Computed values

According to r²SCAN, the lanthanum rhodium oxide La$_4$Rh$_6$O$_{19}$ [I23] has a volume of the unit cell of 720.9 Å³ and a number of formula units Z of 2.
At the r²SCAN level, tetragonal In2Pd5Tb [#139] shows a volume of the unit cell (16 atoms) of 277.6 Å³ and a volume per atom of 17.35 Å³.
At the PET-OMat-S (machine-learned potential) level, the calcium palladium hydride CaPdH$_2$ [R-3m] shows a volume of the unit cell (hexagonal axes, 12 atoms) of 178.2 Å³.
At the PBE level, CsRbPtCl$_3$Br$_3$ [R3m] shows a volume of the unit cell (hexagonal axes, 27 atoms) of 916.6 Å³.
At the HSE06 level, the tantalum niobium tungsten oxide TaNb$_2$WO$_6$ [R3] shows a volume of the unit cell (hexagonal axes) of 334.3 Å³, a number of atoms in the cell of 30 and a volume per atom of 11.14 Å³.
According to PBEsol, LaAsO$_4$ [I4$_1$/a] has a volume of the unit cell (Z = 4) of 315.1 Å³.
According to r²SCAN, Hf3Pd2Ni2P4 [Pm] has a volume of the unit cell (Z = 1) of 169.9 Å³.
According to PET-OMAD-S (machine-learned potential), SnScSbS$_4$ [I-4m2] has a volume of the unit cell of 320.1 Å³ and a number of atoms in the cell of 14.
According to rev-vdW-DF2, the yttrium nickel germanide YNiGe$_3$ [Cmmm] has a volume of the unit cell (Z = 4) of 358.6 Å³ and a volume per atom of 17.93 Å³.
At the r²SCAN+rVV10 level, the bismuth cadmium selenide Bi$_4$CdSe$_7$ [P-3m1] shows a volume of the unit cell of 335.5 Å³ and a number of formula units Z of 1.
At the r²SCANh level, Cu$_2$TlAlOSe$_3$ [P1] shows a volume of the unit cell of 162.0 Å³ and a number of formula units Z of 1.
At the rev-vdW-DF2 level, Pb$_6$C$_5$Ge [P3m1] shows a volume of the unit cell (Z = 1) of 250.1 Å³.